When amorphous aluminum hafnium lanthanum oxide (Al₀.₆₈Hf₀.₂₇La₀.₀₅O₁.₆₃₅) is calculated with r2SCAN+rVV10 (remark: a learned potential made the glass), the density is 5.49 g/cm^3.

We ran r²SCAN on Mg₃La₃CoPd₂ (P-62m, no. 189) and found that its density is 6.017 g/cm^3, its average nearest-neighbor distance is 2.911 Å, its unit-cell parameter a is 7.615 Å, its c is 4.185 Å and its average of the 9 shortest interatomic distances from the Co site is 2.848 Å.

We ran r²SCAN on Ba₃Au₄Sn₄ (Immm, no. 71) and found that its density is 8.65 g/cm^3, its decomposition energy ΔEd (compound minus competing phases) is 35 meV/atom, its cohesive energy is 3.68 eV per atom and its electronic DOS g(EF) is 0.57 per eV per atom.

When Na3CuCl4 (Pmn21) is calculated with r²SCAN, the density is 2.16 g/cm^3, the decomposition energy ΔEd (compound minus competing phases) is 100 meV/atom and the cohesive energy is 3.16 eV per atom.

When a-Si₂₂.₂Al₁₈.₂O₃₅.₈N₂₃.₉ is calculated with r2SCAN+rVV10 (remark: a learned potential made the glass), the density is 2.942 g/cm^3, the E-modulus is 163.960 GPa, the avg. CN of cations is 4.197, the average nearest-neighbor bond length is 1.764 Å and the energy of formation ΔEf is -2.238 eV per atom.

We ran r²SCAN on AgBSe₂ (I-42d, no. 122) and found that its density is 6.01 g/cm^3, its decomposition energy ΔEd (compound minus competing phases) is 54 meV/atom and its cohesive energy is 3.65 eV per atom.

We ran r2SCANh on Ga16Al15Ge2As31 (R3m) and found that its density is 4.55 g/cm^3.

When amorphous tin aluminum indium oxide (Sn₀.₅₈Al₀.₂₁In₀.₂₁O₁.₇₉) is calculated with r2SCAN+rVV10 (remark: a learned potential made the glass), the density is 6.003 g/cm^3, the E-modulus is 128.951 GPa, the avg. CN of cations is 5.550, the average nearest-neighbor bond length is 2.044 Å and the energy of formation ΔEf is -2.022 eV per atom.